We ran r2SCAN+rVV10 on LiBBr4 in P-42c, no. 112 and found that its formation energy relative to the convex hull is 32 meV/atom, its crystal binding energy relative to isolated atoms is 3.23 eV atom⁻¹ and its mass per unit volume is 3.43 g/cm3.

We ran r2SCAN+rVV10 on the (101) facet of In3Se2 in Fdd2, no. 43 (terminated by half a plane of In, with Se beneath and, on the other side, In-terminated, with Se, half a plane of In and Se beneath) and found that its average surface energy is 0.48 J m⁻² and its mean direction-averaged surface stress (tensile positive) is -0.6 N/m.

When SrCsSb in P4/nmm, no. 129 is calculated with PBEsol, the C44 is 4.49 GPa, the Hill-averaged Poisson ratio is 0.300, the longitudinal wave velocity of the polycrystalline aggregate is 2.520 km s⁻¹, the transverse wave speed cT in a polycrystalline solid is 1.347 km s⁻¹ and the θD from elastic constants is 124.9 K.

When K3NaCr2Br9 in P-3m1 is calculated with HSE06, the maximum absolute local magnetic moment on Cr (atomic-sphere integration) is 3.25 Bohr magnetons.

We ran r2SCAN+rVV10 shifted to the HSE06 gap on MgBi2Te4 in R-3m, no. 166 and found that its calculated onset energy in excess of the band gap Eg is 0.35 eV, its photon energy hν at the 10 per micron onset of direct absorption is 1.78 eV, its α at 589 nm (direct transitions only) is 27 per μm and its limiting efficiency of a 0.5-micrometre-thick solar cell based on the direct absorption spectrum is 24.9 %.

When WAg4Te4 in P-43m, no. 215 is calculated with r2SCAN+rVV10, the cell volume per atom is 29 Å^3/atom.

When Zn5Cu2Ru in I4/mmm, no. 139 is calculated with r²SCAN, the bare conduction-electron plasma energy Ep is 5.21 eV, the lowest principal unscreened plasma frequency is 4.06 eV, the lowest plasmon frequency is 14.86 eV, the LSPR quality factor −ε′/ε″ (λ = 633 nm) is 0.07, the solar energy absorption of an opaque layer is 39 % and the visible light transmittance of a 10 nm film is 26 %.

When Cu2RbCl2I in P21/m, no. 11 is calculated with SevenNet-l3i5 (machine-learned potential) (remark: doubtful: it relaxed to a cell whose proportions differ from the given one's by over 8%), the θD from elastic constants is 102.5 K.

We ran r²SCAN on the (120) facet of KGeON in Pca21, no. 29 (terminated by K (out of KGe), with O, N, Ge (out of KGe) and K beneath, from the bulk band edges) and found that its surface electron affinity (EA) is 0.6 eV.

We ran r2SCAN+rVV10 on TcPoF6 in C2/m, no. 12 and found that its hole effective mass along the b axis is 3.2 m_e, its hole mass 14° off [10−1] is 4.3 m_e and its hole mass 22° off [101] is 6.2 m_e.

When Cu2MnMgN in P4/mmm, no. 123 is calculated with MACE-MPA-0 (machine-learned potential) (remark: not the ground state), the cell volume per atom is 13 Å^3/atom.

We ran r2SCAN shifted to the HSE06 gap on Pb2CdMgCs4 in C2/m, no. 12 and found that its refractive index at 589 nm in a direction 41° from the a axis is 3.15, its n(589 nm) at 41° from c is 3.58 and its RI at 589 nm (along b) is 2.24.

We ran r²SCAN on Fe4CoSb2Te2 in Cm (remark: 80% if the elements aren't told apart) and found that its surface area fraction of the dominant form on the equilibrium crystal shape is 41 %.

When C13H14FNO2S2Si in P-1 is calculated with r2SCAN+rVV10, the cell volume per atom is 11 Å^3/atom.

When Si4AsN3O2 in Cc, no. 9 (31% unlike-species pairs, P1 ordering) is calculated with PBEsol, the electron effective mass is 1.76 m_e.

We ran r2SCAN with HSE06 band edges on nitrogen replacing sulfur (N_{S}) in Cd2MgS3 in Imm2, no. 44 (2b site (0, 0.5, 0.27), under growth conditions most favorable to the defect) (remark: further charges may be stable) and found that its E_form at the VBM (q = +3) is 2.30 eV, its E_form at the VBM (q = +2) is 2.38 eV, its E_form at the VBM (q = +1) is 2.87 eV, its E_form at the VBM (q = 0) is 3.29 eV and its E_form at the VBM (q = -1) is 4.17 eV.

We ran r2SCAN+U+rVV10 on Rb2AgCrCl6 in P-3m1 and found that its formation energy relative to the convex hull is 16 meV/atom and its mass per unit volume is 3.39 g/cm3.

We ran r2SCAN+rVV10 on Fd-3m Si(110) on I41/a BaAu2O4(112) and found that its work of separation is 4.33 J m⁻², its minimum interfacial distance is 1.60 angstrom and its dipole potential step across the interface is -0.644 eV.

We ran optB86b-vdW on Ru2MnV in P4/mmm, no. 123 and found that its density of states N(E) averaged over approximately EF ± 0.2 eV is 0.693 states/eV per atom, its average Fermi velocity is 3.506 10⁵ m/s, its spin polarization around the Fermi energy is 18.46 % and its largest local spin magnetic moment μ_spin is 3.073 Bohr magnetons.

We ran r2SCAN+rVV10 on the (100) facet of SnSrBaSe4 in Ama2, no. 40 (terminated by half a plane of Ba, with Se beneath) and found that its surface energy γ is 0.5 J m⁻².

When zincblende cadmium(II) selenide in F-43m, no. 216 is calculated with HSE06+D3, the effective isotropic shear modulus μ is 15.2 GPa, the polycrystalline elastic modulus E is 42.0 GPa, the Poisson coefficient ν in the isotropic approximation is 0.377, the C11 is 68.1 GPa, the C12 is 51.5 GPa and the C13 is 51.5 GPa. Experimentally, CdSe (F-43m) has a Young's modulus of 53 GPa (film, on GaSb (211)B substrate, nanoindentation). Experimentally, CdSe (P63mc) has a shear modulus of 15.3 GPa and a Poisson's ratio of 0.37.

We ran LDA on C2H6Cl5SeTa in Cmc21 and found that its calculated E_gap is 2.1 eV.

When La4Ca3O9 in R3, no. 146 is calculated with r²SCAN, the shortest Ca–O distance is 2.26 angstrom and the shortest La–O distance is 2.28 angstrom.

We ran HSE06 with spin–orbit coupling on Pt3Sc2Si2 in Pbam, no. 55 and found that its undoped Seebeck coefficient at 300 K in the density-of-states scattering model is 13 uV/K, its undoped Seebeck coefficient at 600 K in the density-of-states scattering model is 22 uV/K and its undoped Seebeck coefficient at 900 K in the density-of-states scattering model is 24 uV/K.